We ran vdW-DF3-opt1 on Y6Zn3Si2Ge (C2/m) and found that its ΔHf is -0.56 eV atom⁻¹.